First-principles data

| formula | symmetry | case | experimental value | functional | remark | result |
|---|---|---|---|---|---|---|
| orthorhombic C7H6NNaO3S2(011) slab | P2_12_12_1 | outermost layer H, subsurface O (out of NaCHO2N), CH, O, S (out of CS), a half layer of C2H4, C (out of CS), C2HO, NaCHON (out of NaCHO2N), C and C2H2S | - | r2SCAN+rVV10 | - | γ_surf 0.22 J/m2 |
| InGeSb | Pmn21 | - | - | r2SCAN+rVV10 | - | total magnetic moment per atom 0.00 μ_B/atom |
| monoclinic CuNCO | P2_1/m | biaxial ε∥ = +1.5%, (001) plane | - | r2SCAN+D3(BJ) | - | V/N 13.0 Å3/atom |
| tetragonal MgAu5Cu4(110) slab | P4/mmm | 9.0 Å thick | - | HSE06 | doubtful | E_vac − EF 4.67 eV |
| orthorhombic barium disilicide | Pnma | Br_Si (site 1 of 3), 1/16 substitution | undoped BaSi2 (Pnma): band gap 1.3 eV | M06-SX | doubtful: a missing or small moment may come from starting with too little spin, or none | computed largest gap near EF 0.523 eV; computed energy gap between occupied and unoccupied states 0.000 eV; total magnetization of the cell 0.000 μ_B; maximum site-projected spin moment 0.000 μ_B |
| hexagonal CaGeSi | P-6m2 | - | - | r2SCAN, from the optical spectrum | - | plasma frequency ωp of the free electrons 6.10 eV |
| Te(10-10) (P3_121)/Pb2O3(10-1) (P2_1/c) stack | - | - | - | r2SCAN+rVV10 | - | work of separation (WoS) 0.86 J/m2; smallest cross-interface atomic separation 1.85 Å; interface dipole barrier -0.23 eV |
| L21 Ni2FeAl | - | - | - | r2SCAN | - | shear modulus of elasticity 43 GPa |
| monoclinic HfNbNiSi2 | C2/m | - | - | r2SCAN | - | nearest-neighbour Ni–Si distance 2.23 Å; nearest-neighbour Hf–Si distance 2.66 Å; nearest-neighbour Nb–Si distance 2.66 Å |
| rhombohedral RbGdO2 | R-3m | for T = 600 K | - | r2SCAN | - | median phonon group velocity (heat-carrying modes, κ_max direction) 2.0 km/s; median relaxation time τ of the heat carriers in the direction of maximum thermal conductivity 3.1 ps |
| orthorhombic Ti2Sn3 | Cmce | - | - | r2SCAN+rVV10 | - | total magnetic moment per atom 0.00 μ_B/atom |
| rhombohedral TiNbC2 | R-3m | - | - | r2SCAN | - | 3d-projected electron count per Ti site in the occupied bands 2.7; band center ε_3d − EF of occupied Ti states -3.64 eV; 4d-projected electron count per Nb site in the occupied bands 3.9; 2p-projected electron count per C site in the occupied bands 3.3; band center ε_2p − EF of occupied C states -3.96 eV |